First-principles data

Q: What does DFT (r2SCAN) give for MnFeN2 (P-4m2)?
A: The magnetization M is 0.25 Bohr magnetons per atom.

Q: What does r2SCAN+rVV10 give for cubic CsNa2P (Fm-3m)?
A: The magnetization M is 0.00 Bohr magnetons per atom.

Q: What does r2SCAN+rVV10 give for anorpiment (As2S3) (P-1)?
A: The magnetization M is 0.00 Bohr magnetons per atom.

Task: estimate the DFT (r2SCAN) result for orthorhombic Na2CoNH2 (Immm).
Answer: magnetization M 0.00 Bohr magnetons per atom

Q: What does optB86b-vdW give for orthorhombic TaO2I (Cmcm)?
A: The magnetization M is 0.00 Bohr magnetons per atom.

Task: estimate the HSEsol result for monoclinic BaZnOTe (P21/m).
Answer: magnetization M 0.00 Bohr magnetons per atom

Task: estimate the r2SCAN+rVV10 result for orthorhombic AcBi2O4I (Pmmn).
Answer: magnetization M 0.00 Bohr magnetons per atom

Q: What does r2SCAN+rVV10 give for rhombohedral GdScF6 (R-3)?
A: The magnetization M is 0.88 Bohr magnetons per atom.